{"formula": "AgAuSe2", "sg": "C2/m", "xc": "r2SCAN", "formation energy per atom [eV per atom]": -0.1}